Computed values

orthorhombic SrAsF [Cmcm, No. 63] was studied in TPSS (remark: doubtful: the k-mesh, or the interpolation on it, may be too coarse), where its average DOS within approximately ±0.2 eV of the Fermi level equals 0.135 states/eV per atom.
cubic Ni$_3$ZnC [Pm$\bar{3}$m, No. 221] ((001) in-plane biaxial strain of -0.8%) was studied in DFT-r2SCAN, where its average DOS within approximately ±0.2 eV of the Fermi level equals 0.901 states/eV per atom, its energy difference ΔE with respect to the unstrained lattice equals 1.734 meV/atom and its average in-plane normal stress (+ tensile, − compressive) equals -3.468 GPa.
Within DFT-HSE06, Hf$_2$AlC MAX phase [P6$_3$/mmc, No. 194] (at the lattice parameters of Hf$_2$GaC) is found to have an average DOS within approximately ±0.2 eV of the Fermi level of 0.230 states/eV per atom.
Within DFT-r2SCAN, C40 NbSi$_2$ [P6$_2$22, No. 180] ((10$\bar{1}$0) in-plane biaxial strain of +3%) is found to have an average DOS within approximately ±0.2 eV of the Fermi level of 0.386 states/eV per atom, an energy difference ΔE with respect to the unstrained lattice of 35.63 meV/atom and an average in-plane normal stress (+ tensile, − compressive) of 12.42 GPa.